{"compound": "Y₃Pt₂Sn₄", "space_group": "C2/m", "system": "Sn-119 Moessbauer spectrometry", "method": "DFT-r2SCAN", "mean isomer shift δ with respect to CaSnO₃ or SnO₂ [mm/s]": 1.79}
{"compound": "La2CuSn2", "space_group": "C2/m", "system": "119Sn Mössbauer spectrum", "method": "DFT-r2SCAN", "mean isomer shift δ with respect to CaSnO₃ or SnO₂ [mm/s]": 1.87}
{"compound": "BaZnSnS4", "space_group": "Fdd2", "system": "119Sn Mössbauer spectrum", "method": "r2SCAN+rVV10", "mean isomer shift δ with respect to CaSnO₃ or SnO₂ [mm/s]": 1.32}
{"compound": "Tb₂Rh₃Sn₅", "space_group": "Cmc2₁", "system": "Sn-119 Moessbauer spectrometry", "method": "DFT-r2SCAN", "mean isomer shift δ with respect to CaSnO₃ or SnO₂ [mm/s]": 1.79}